Calculated properties

cesium enneachlorodithallate(III) (R-3c, rhombohedral), (01-12) slab, top layer half a plane of Cl, then Cs, from the bulk band edges; HSE06; E<sub>vac</sub> − E<sub>CBM</sub> 4.67 eV
ordered GaSb<sub>0.5</sub>As<sub>0.5</sub> (P1, triclinic), 58% unlike-species pairs, Cm ordering; PET-OMat-S (machine-learned potential); energy relative to the P3m1 ordering -5.515 meV per atom
CdMoTeO6 (P-421m), N on O's site, site 4e at 0.28 0.78 0.79; r2SCAN+rVV10 with HSE06 band edges (remark: further charges may be stable); (3+/0) transition level above the valence band 1.37 eV; (3+/0) transition level below the conduction band 2.95 eV; (0/−) acceptor level above the valence band 1.45 eV; (0/−) acceptor level below the conduction band 2.88 eV
Ga<sub>2</sub>AgY<sub>6</sub> (Immm, orthorhombic); r2SCAN; elastic constant C<sub>44</sub> 29.6 GPa; elastic constant C<sub>55</sub> 39.6 GPa; elastic constant C<sub>66</sub> 47.6 GPa
TaSrAsO<sub>6</sub> (P312, trigonal), 600 K; r2SCAN; cubic-to-harmonic force ratio in percent at classical thermal displacements 18; 4ph percentage of the scattering rate of heat-carrying modes 11; percentage contribution of tunneling to thermal conductivity 14
SnFeCdO<sub>4</sub> (Imma, orthorhombic); r2SCAN+U; plasma energy ħω_p 0.55 eV; rms band velocity at the Fermi level 1.99 ×10⁵ m/s; bulk resistivity × electron mean free path 596 ×10⁻¹⁶ Ω m²; minimum unscreened plasma frequency 0.55 eV; highest plasma frequency ω<sub>p</sub> in any direction 0.56 eV; best-axis ρλ 499 ×10⁻¹⁶ Ω m²
NpRbCs<sub>2</sub>O<sub>5</sub> (Immm, orthorhombic); r2SCAN; effective mass of holes in the c direction 1.6 m_0; hole effective mass along [100] 3.2 m_0; hole effective mass along b 8.2 m_0
EuMg2H6 (P4/mmm); r2SCAN; reflectance dip wavelength 390 nm; dip reflectance 10 %
CrCsGe<sub>2</sub>Cl<sub>8</sub> (P-3, trigonal); HSE06; computed lowest direct bandgap 3.26 eV
BaAu2GeTe2Se2 (C2); r2SCAN+rVV10; energy spacing of the two uppermost valence bands 0.84 eV
NaSb (P2<sub>1</sub>/c, monoclinic), p-type conduction; HSE06 with spin–orbit coupling; thermopower at 900 K for a doping level of 1e+18 cm⁻³ 194 μV/K; thermopower at 900 K for a doping level of 1e+19 cm⁻³ 497 μV/K; thermopower at 900 K for a doping level of 1e+20 cm⁻³ 314 μV/K; thermopower at 900 K for a doping level of 1e+21 cm⁻³ 129 μV/K
SnP<sub>4</sub> (P2<sub>1</sub>/c, monoclinic); r2SCAN; real part of the dielectric constant at a wavelength of 633 nm 9.9; imaginary part of the dielectric function at 633 nm 17
PbBaSe<sub>2</sub> (R-3m, rhombohedral); PET-OMat-S (machine-learned potential); lowest optical-branch frequency at the BZ center (negative for an imaginary mode) 39.92 cm^-1
PtCr2O8 (C2/m), holes; HSE06 with spin–orbit coupling; thermopower at 600 K for a doping level of 1e+18 cm⁻³ 758 μV/K; thermopower at 600 K for a doping level of 1e+19 cm⁻³ 559 μV/K; thermopower at 600 K for a doping level of 1e+20 cm⁻³ 361 μV/K; thermopower at 600 K for a doping level of 1e+21 cm⁻³ 163 μV/K
C<sub>10</sub>H<sub>16</sub>N<sub>4</sub>O<sub>9</sub>Pb (P-1, triclinic); r2SCAN+rVV10; occupation n_6p per Pb atom 0.9; centroid of the occupied Pb 6p PDOS (E<sub>VBM</sub> = 0) -3.33 eV; occupation n_2p per C atom 2.4; centroid of the occupied C 2p PDOS (E<sub>VBM</sub> = 0) -5.54 eV; occupation n_2p per O atom 4.9; centroid of the occupied O 2p PDOS (E<sub>VBM</sub> = 0) -3.68 eV
2H-MoS2 (P63/mmc), C on S's site; r2SCAN; (0/−) acceptor level above the valence band 0.38 eV; (−/2−) double acceptor level above the valence band 1.06 eV